compound  space group  method  unit-cell volume (9 atoms) [Å³]  volume per atom [Å³]
Hg<sub>2</sub>Ga  P-62m  SevenNet-l3i5 (machine-learned potential)  224.1  24.90